First-principles data

C16H28CoN10O10 (P-1, no. 2) by r²SCAN+rVV10 shifted to the HSE06 gap => n (λ = 589 nm, E at 20° to a) 1.53, refractive index at 589 nm for light polarized at 47° to b 1.62, refractive index at 589 nm for light polarized at 44° to b 1.65